When unstrained SrS (NaCl structure, Fm-3m) is measured, the smallest direct gap is 4.83 eV (2 K, at X). According to GW (G₀W₀@PBE), rock-salt SrS (space group Fm-3m) (+3% shear strain between [001] and [110]) has a theoretical direct gap E_g,dir of 4.332 eV.